First-principles data

compound	space group	system	theory	result
GaSc3Zn2	P4/mmm, tetragonal	-	r²SCAN	colour CIELAB (L*) 78; colour CIELAB (a*) 1; colour CIELAB (b*) 5; colour CIELAB (C*) 5
AgKO	P4/nmm, tetragonal	-	HSE06	lowest optical phonon at the zone centre (negative if imaginary) -107.9 cm⁻¹
Ga6Ir5Ru	Immm, orthorhombic	-	r²SCAN	formation energy -0.47 eV/atom
Cl3InPb	R-3, rhombohedral	-	r2SCAN shifted to the HSE06 gap + spin-orbit coupling	refractive index at 589 nm (across c) 2.29; refractive index at 589 nm (along c) 2.44
Ni3O11P3	P21/c, monoclinic	-	r2SCAN+U	mean Bader basin volume (Ni) 8.6 Å³; mean Bader basin volume (P) 2.9 Å³; mean Bader basin volume (O) 14.1 Å³
Mg2O5Zn3	R3m, rhombohedral	-	PBEsol	elastic constant C33 218.9 GPa; elastic constant C44 36.88 GPa; Poisson's ratio (Hill average) 0.357; longitudinal speed of sound in a polycrystal 6.468 km/s; transverse speed of sound in a polycrystal 3.052 km/s; elastic Debye temperature 448.7 K
Ga6Hf5	Cmmm, orthorhombic	-	r²SCAN	reflectance (450 nm) 42 %; reflectance (550 nm) 45 %; reflectance (633 nm) 49 %; reflectance (650 nm) 49 %
HfS4V	C2/m, monoclinic	-	TM	density of states within about 0.2 eV of the Fermi level 0.388 states/eV per atom; spin polarisation near the Fermi level 91.72 %; largest spin moment on one atom 1.096 μB
KCaSb	P63/mmc	-	PBEsol	volume 31.1 Å³/atom
moganite (O2Si)	C2/c, monoclinic	substitutional As impurity at the Si site, at (0.17, 0.25, 0.15), Wyckoff 8f, defect E_form minimized over allowed chemical potentials	r2SCAN with HSE06 band edges	formation energy with Fermi level in mid gap 1.62 eV
AgAlPdPt	P4mm, tetragonal	neutral Pd on the Ag site, 32-atom simulation cell	TASK	density of states within about 0.4 eV of the Fermi level 0.258 states/eV per atom
MoNb	Cmmm, orthorhombic	-	r²SCAN	electrons per atom (filled shells, Nb 4d) 4.2; band centre from the Fermi level (filled shells, Nb 4d) -2.02 eV; electrons per atom (filled shells, Mo 4d) 5.2; band centre from the Fermi level (filled shells, Mo 4d) -2.15 eV